Zr8C4ON3 in R-3m was studied in r2SCAN meta-GGA, where its bulk modulus B0 equals 239 GPa.
CuSbS in Pmn21 was studied in MACE-MPA-0 (machine-learned potential), where its bulk modulus B0 equals 69 GPa.
TlInS₂ in R3̄m was studied in r2SCAN meta-GGA, where its bulk modulus B0 equals 54 GPa.
Within r2SCAN meta-GGA, Sr₂MgNi₃Ge₄ in P4̄m2 is found to have a bulk modulus B0 of 84 GPa.
wurtzite CuH was studied in optB86b-vdW, where its bulk modulus B0 equals 113 GPa. Experiment gives CuH (P63mc) a bulk modulus of 72.5 GPa (298 K, DAC XRD compression).
Within r2SCAN meta-GGA, LiCaAl₃N₄ in I4₁/a is found to have a bulk modulus B0 of 133 GPa.
Hf₃CoRu₂ in P4/mmm was studied in r2SCAN meta-GGA, where its bulk modulus B0 equals 186 GPa.
Within r²SCAN+rVV10, SnC₂O₄ in C2/c is found to have a bulk modulus B0 of 21 GPa.
Within DFT (PBEsol), TiZr3Nb2N6 in P-6m2 is found to have a bulk modulus B0 of 290 GPa.
La2Ir2Ge in C2/c was studied in r2SCAN meta-GGA, where its bulk modulus B0 equals 109 GPa.
Within r²SCAN+rVV10, Cu₂TaSe₄ in P4̄2m is found to have a bulk modulus B0 of 26 GPa.
Within r2SCAN meta-GGA, YPd2Sn in P63/mmc is found to have a bulk modulus B0 of 115 GPa.